[PET-OMat-S (machine-learned potential)] manganese disulphide (Pa-3): unit cell volume (12 atoms) = 163.7 Å³
[BEEF-vdW] demicheleite-(I) (bismuth sulfide iodide) (Pnma): unit cell volume (Z = 4) = 427.8 Å³, volume per atom = 35.65 Å³
[r²SCAN] ordered W0.5Mo0.5Ge2 (P4/mmm): unit cell volume (6 atoms) = 90.28 Å³, volume per atom = 15.05 Å³
[rev-vdW-DF2] BaMgNF (P4/nmm): unit cell volume = 141.0 Å³, number of formula units Z = 2, volume per atom = 17.62 Å³
[r²SCAN+rVV10] potassium palladium hydride (K6PdH2) (P-3m1): unit cell volume = 421.4 Å³, number of formula units Z = 1, volume per atom = 46.82 Å³
[r²SCAN] scandium gold germanide (ScAuGe) (P63mc): unit cell volume (Z = 2) = 111.9 Å³
[r²SCAN] scandium copper silicide (Sc2Cu3Si) (P63/mmc): unit cell volume = 176.3 Å³, number of atoms in the cell = 12
[r²SCAN] GdRu2Si (Cmcm): unit cell volume = 287.7 Å³, number of formula units Z = 4, volume per atom = 17.98 Å³
[DFT-LDA] In10Al2AsPSb10 (P1): unit cell volume (Z = 1) = 756.4 Å³
[PBEsol+D3] B3AlAs4 (Amm2): unit cell volume = 251.6 Å³, number of atoms in the cell = 16, volume per atom = 15.73 Å³
[r²SCAN] titanium nickel germanide (TiNiGe) (Pnma): unit cell volume (Z = 4) = 164.5 Å³
[WC] TlAsSe2 (R3m): unit cell volume (hexagonal axes, Z = 3) = 297.9 Å³
[GGA-PBE] Li2CdGeO4 (C2221): unit cell volume (32 atoms) = 412.0 Å³, volume per atom = 12.87 Å³
[r²SCAN] gadolinium scandium chloride (GdScCl6) (R-3): unit cell volume (hexagonal axes) = 644.4 Å³, number of formula units Z = 3, volume per atom = 26.85 Å³
[PET-OMat-S (machine-learned potential)] cesium copper indium chloride (Cs2CuInCl6) (Fm-3m): unit cell volume (Z = 4) = 1110 Å³
[PET-OMat-S (machine-learned potential)] Rb2CuAuI6 (I4/mmm): unit cell volume (Z = 2) = 840.3 Å³, volume per atom = 42.02 Å³